Computed values

At the r2SCAN level, Sr$_2$IrInC (No. 123) shows a Fermi-level density of states g(E$_F$) in the presence of SOC of 0.40 per eV per atom.

At the r2SCAN level, Ti$_3$WC$_4$ (No. 139) shows a Fermi-level density of states g(E$_F$) in the presence of SOC of 0.27 per eV per atom and a spin-orbit-corrected cohesive energy E$_{coh}$ of 7.28 eV per atom.

At the r2SCAN level, YPt2Au (I-4m2) shows a Fermi-level density of states g(E$_F$) in the presence of SOC of 0.25 per eV per atom.

According to r²SCAN+rVV10, Sr$_3$Bi$_4$ (No. 63) has a Fermi-level density of states g(E$_F$) in the presence of SOC of 0.35 per eV per atom.

At the r2SCAN level, Ba$_2$IrO$_4$ (No. 139) shows a Fermi-level density of states g(E$_F$) in the presence of SOC of 0.40 per eV per atom.

At the r2SCAN level, Sr$_2$Rh$_3$CuSn$_4$ (No. 115) shows a Fermi-level density of states g(E$_F$) in the presence of SOC of 0.55 per eV per atom.

At the r2SCAN level, Ce$_2$ThSi$_6$ (No. 191) shows a Fermi-level density of states g(E$_F$) in the presence of SOC of 0.68 per eV per atom.

At the r2SCAN level, W$_4$Cr$_3$ (No. 191) shows a Fermi-level density of states g(E$_F$) in the presence of SOC of 0.65 per eV per atom and a spin-orbit-corrected cohesive energy E$_{coh}$ of 5.63 eV per atom.

According to r2SCAN, Pt₂RhSc (P4/mmm) has a Fermi-level density of states g(E$_F$) in the presence of SOC of 0.76 per eV per atom and a spin-orbit-corrected cohesive energy E$_{coh}$ of 5.86 eV per atom.

According to r2SCAN, SrCaGa$_2$Sn$_2$ (No. 194) has a Fermi-level density of states g(E$_F$) in the presence of SOC of 0.24 per eV per atom.

At the r2SCAN level, Hf$_2$ZrCo$_2$ (No. 127) shows a Fermi-level density of states g(E$_F$) in the presence of SOC of 1.11 per eV per atom and a spin-orbit-corrected cohesive energy E$_{coh}$ of 5.54 eV per atom.

According to r²SCAN+rVV10, GaSnSe$_3$ (No. 36) has a Fermi-level density of states g(E$_F$) in the presence of SOC of 0.25 per eV per atom.

At the r2SCAN level, Y$_{10}$Sn$_3$Te$_3$ (No. 189) shows a Fermi-level density of states g(E$_F$) in the presence of SOC of 0.54 per eV per atom.

At the r²SCAN+rVV10 level, Tl$_3$Np$_2$ZrS$_6$ (No. 12) shows a Fermi-level density of states g(E$_F$) in the presence of SOC of 0.36 per eV per atom.

According to r2SCAN, In4Sn3 (P21/m) has a Fermi-level density of states g(E$_F$) in the presence of SOC of 0.50 per eV per atom.

According to r2SCAN, Cu4In3Sn (Pmm2) has a Fermi-level density of states g(E$_F$) in the presence of SOC of 0.30 per eV per atom.

At the r2SCAN level, Y$_2$Co$_2$AlSn$_3$ (No. 8) shows a Fermi-level density of states g(E$_F$) in the presence of SOC of 0.29 per eV per atom.

At the r2SCAN level, Pd$_3$Pt$_3$Ga$_2$ (No. 47) shows a Fermi-level density of states g(E$_F$) in the presence of SOC of 0.76 per eV per atom.

At the r2SCAN level, Y$_2$IrCuGa$_4$ (No. 38) shows a Fermi-level density of states g(E$_F$) in the presence of SOC of 0.35 per eV per atom.

At the r2SCAN level, CaEuRh$_2$Sn$_4$ (No. 38) shows a Fermi-level density of states g(E$_F$) in the presence of SOC of 0.53 per eV per atom.

At the r2SCAN level, TaMnGa (No. 74) shows a Fermi-level density of states g(E$_F$) in the presence of SOC of 0.31 per eV per atom.

At the r2SCAN level, YAuSi (P63/mmc) shows a Fermi-level density of states g(E$_F$) in the presence of SOC of 0.44 per eV per atom.

At the r2SCAN level, SrRh4Sb12 (Im-3) shows a Fermi-level density of states g(E$_F$) in the presence of SOC of 0.49 per eV per atom.

At the r2SCAN level, La$_2$Re$_3$B$_7$ (No. 54) shows a Fermi-level density of states g(E$_F$) in the presence of SOC of 0.24 per eV per atom.